DFT results

compound  space group  system  theory  WF [eV]
PtCu  I41/amd  (001) facet, 20.9 Å thick  r²SCAN  5.40
BaIrIn2  Cmcm  (010) facet, top layer Ba, then 2 In  r²SCAN  1.98
GaTi2V2Se8  Imm2  (011) facet, top layer Ti, then 3 Se  r²SCAN  4.00
NdPaC2  P2/m  (100) facet  r²SCAN  2.50
TiW  Pmmn  (011) surface, ending in TiW over TiW  r²SCAN  3.72
Nb6C5N  P-31m  (10-10) facet, 9.2 Å thick  GGA-PBEsol  4.18
Ti5Rh6Al  Immm  (012) facet  r²SCAN  3.76
TaMoN  P4/nmm  (001) facet  r²SCAN  2.68
Y3AgAu2In3  P-62m  (10-10) facet, top layer YAgIn, then In  r²SCAN  3.94
Ti6C3O2  C2/m  (001) facet  r²SCAN  4.20
SrMgSi2  Pnma  (100) facet, top layer Sr, then Si  r²SCAN  3.06
Fe4ZnGa  C2/m  (110) surface, 3.5 Å film  HISS  3.47
TiW3  P4/mmm  (110) surface, ending in TiW over 2 W  r²SCAN  3.71
Fe4AlSi3  P4/mmm  (113) facet, spin-paired calculation  r²SCAN  4.56
Cu4Ge  I4/m  (110) surface, ending in half a plane of Ge over Cu  r²SCAN  4.73
MoIrAl  -  (001) slab, t_film ≈ 11 Å, surface ∥ parent {10-10}_hex, Ru replacing the outermost Al  GGA-PBEsol  4.99